DFT results

Calculations on tetragonal Cu2CdGeSe4 (-3.6% (001) biaxial strain) with r2SCAN+rVV10 yield a strain energy per atom of 14.07 meV atom⁻¹ and an average in-plane stress (tensile positive) of -2.827 GPa.
With PBEsol, we obtain for Al2BP3 (I-4m2) (shear strain of +2.25% between the [001] and [110] directions) a strain energy per atom of 1.868 meV atom⁻¹ and a shear stress of 1.544 GPa.
With PBEsol, we obtain for ordered LaP0.8Sb0.2 (C2/m) (+1% (001) biaxial strain) a strain energy per atom of 2.282 meV atom⁻¹ and an average in-plane stress (tensile positive) of 1.351 GPa.